Computed values

Q: What does PET-MAD-S 1.6 (machine-learned potential) give for B1 CdS (biaxial ε∥ = +3.6%, (111) plane)?
A: The ΔE vs. the undeformed cell is 21.01 meV per atom and the mean in-plane stress σ∥ (positive = tensile) is 4.453 GPa.

Task: estimate the r²SCAN result for monoclinic scandium copper germanide Sc₃CuGe₃ [C2/m, #12].
Answer: volume-specific absorption cross-section σ_abs/V of a small sphere in H₂O (400–700 nm) 14 μm²/μm³ and volume-specific absorption cross-section σ_abs/V of a small sphere in H₂O (700–1350 nm) 6.8 μm²/μm³

Q: What does r2SCAN+rVV10 give for monoclinic rubidium protactinium uranium selenide Rb₃Pa₂USe₆ [C2/m, #12]?
A: The magnetic moment per atom is 0.00 μ_B/atom.

Q: What does r2SCAN+U give for MgCoCr4O8 [I-4m2] (at 300 K)?
A: The κL,a is 49 W/m·K, the phonon thermal conductivity along b is 49 W/m·K and the κph ∥ c is 45 W/m·K.